DFT results

Formula  Symmetry  System  Theory  Remark  low-frequency dielectric constant  lab value
cesium fluoroborate  Pnma, No. 62  -  r²SCAN  -  4.8  -
Zn2GaSbSO5  P1, No. 1  -  r²SCAN  doubtful  16.6  -
germanium(II) oxide  P212121, No. 19  -  r²SCAN  -  13.5  -
tantalum(IV) oxide  I41/a, No. 88  -  r²SCAN  -  30.2  -
CaLaFeTaO6  Pc  -  r2SCAN+U and HSE06  -  24.6  -
KTP-type thallium titanyl phosphate  -  -  PBE  -  25.6  -
zinc blende aluminium phosphide  F-43m, No. 216  +3% (111) biaxial strain, out-of-plane dimension fixed  r²SCAN  -  9.9  unstrained AlP (F-43m): static permittivity 9.8 (300 K)
Sr4GeN4  C2/c, No. 15  -  r²SCAN  -  16.4  -
copper titanium sulfide Cu4TiS4  I-42m, No. 121  -  r²SCAN  -  10.1  -
ordered CsNaSe0.5Te0.5  P4mm, No. 99  -  r²SCAN  -  8.3  -
CsLuS2O8  P-3m1  -  r²SCAN  -  6.1  -
zinc cobalt chromium oxide ZnCoCr4O8  F-43m, No. 216  -  r2SCAN+U and HSE06  -  9.3  -
Al3Cd3SbAs2Se3  Cm, No. 8  -  PBEsol  doubtful  11.9  -
thallium barium oxide Tl2BaO4  I4/m, No. 87  -  r2SCANh  -  15.1  -
LaScIn2O6  R-3  +1.6% uniaxial strain along [11-20], other dimensions held  r²SCAN  -  16.1  -
Nd3CuSiS7  P63  -  r²SCAN  -  14.4  -
BaO  P63/mmc  -  r2SCAN and r2SCAN+rVV10  -  17.9  BaO (cubic): static permittivity 34 (at 1 MHz)
MgZn4S4Se  R3m  +3% biaxial strain in the (0001) plane, other dimensions held  PBEsol  -  9.7  -
Mg14CoFeO16  P4/mmm  -  r2SCAN+U and HSE06  -  10.3  -
Bi2O6Se  Ccce, No. 68  -  r²SCAN  -  47.0  -
rubidium zinc oxide Rb2Zn3O4  C2/c, No. 15  -  r²SCAN  -  9.5  -
manganese tin oxide Mn3SnO8  P63mc, No. 186  -  r2SCAN+U and HSE06  -  12.9  -
CaCu2SiTe4  I-42m  -  r²SCAN  -  10.6  -
Ba2Cu2NiF12  P-1  -  r2SCAN+U and HSE06  -  9.2  -